Calculated properties

Q: What does r²SCAN give for Ca1 O4 (#140)?
A: The volume of the unit cell (20 atoms) is 258.2 Å³ and the volume per atom is 12.91 Å³.

Task: estimate the r²SCAN result for Mg3 Pd1 Sr1 (#11).
Answer: cell volume 248.9 Å³ and number of formula units Z 2

Q: What does r2SCAN+rVV10 give for Ti3Fe2Ga3 (P-62m)?
A: The unit-cell volume (8 atoms) is 112.6 Å³.

Q: What does r2SCAN+rVV10 give for IrIn31Sb32 (Cm)?
A: The unit cell volume is 4399 Å³, the number of atoms in the cell is 128 and the volume per atom is 34.37 Å³.